Simulation summary

cubic Co₁₀GaB₃ in Fm3̄m was studied in DFT-r2SCAN, where its boron 2p occupation number per atom equals 2.8 and its occupied B 2p band center relative to the Fermi level equals -4.67 eV.
Within DFT-r2SCAN, orthorhombic La₃Pd₄Al₄ in Immm is found to have a R at λ = 450 nm of 52 %, a R at λ = 550 nm of 52 %, a R at λ = 633 nm of 55 % and a R at λ = 650 nm of 56 %.
Within r2SCAN+rVV10, the (10-10) surface of In2Sn in P-3m1 is found to have a vacuum work function of 4.08 eV.
Within DFT-r2SCAN, Ti3Ir2Au3 in P-62m is found to have an average volume per atom of 16.3 Å^3/atom.
Within DFT-PBEsol, Ce2HfO6 in P-3m1 (-3% uniaxial strain along [0001]) (remark: doubtful: the result may have an error that comes from the set-up or the analysis) is found to have an electron effective mass m* of 4.69 m_0.
Within DFT-r2SCAN, HfZrTi2P2 in I4mm is found to have a magnitude of C_Q(Zr) of 25.2 MHz, a position of the highest-frequency peak in the zirconium NQR spectrum of 7.55 MHz, an electric field gradient (EFG) V_zz at titanium nuclei of -2.62 ×10²¹ V/m², a η_Q(Ti) of 0.43, a magnitude of C_Q(Ti) of 15.6 MHz and a position of the highest-frequency peak in the titanium NQR spectrum of 3.28 MHz.
Cu3SbSe4 in I-42m (-2.25% biaxial strain in the (110) plane) was studied in DFT (LDA), where its D(E) averaged from about 0.2 eV below to about 0.2 eV above E_F equals 0.310 states/eV per atom.
a RuO₂(110) (P4₂/mnm)/SrO(100) (Fm3̄m) junction was studied in r2SCAN+rVV10, where its shortest interfacial contact distance equals 1.86 Å and its interface dipole equals 2.00 eV.
Within r2SCAN with HSE06 band edges, an Al vacancy defect (Va_Al) in monoclinic AlV₃O₉ in C2/c (in the growth limit that most favours this defect) is found to have a defect formation energy of the +3 charge state for E_F at the valence band edge of 1.59 eV, a defect formation energy of the +2 charge state for E_F at the valence band edge of 2.08 eV, a defect formation energy of the 0 charge state for E_F at the valence band edge of 4.49 eV and a defect formation energy of the -3 charge state for E_F at the valence band edge of 11.50 eV.
Within DFT-HSE06, hexagonal SnAt₂ in P6₃mc is found to have a computed lowest direct bandgap of 1.561 eV.
Within DFT-PBEsol, orthorhombic MnRhBi₃ in Cmmm is found to have a ħω_p for each spin channel of 1.8 eV, a Fermi-level DOS for each spin direction of 0.22 per eV per atom, an electron–phonon coupling constant λ for each spin channel of 0.54 and a spin-resolved λ_tr (either spin channel) of 0.53.
RuIr2 in P-3m1 was studied in DFT-HSE06, where its computed E_gap equals 0.00 eV.